DFT results

DFT-r2SCAN predicts that Sc2Ir5AlB2 (space group P4/mbm, No. 127) (plane: (0 0 1), along: 1 0 0) has an ideal strength τ_max for (001)[100] shear of 20.8 GPa and a shear strain γ at the maximum of the stress–strain curve of 25 %.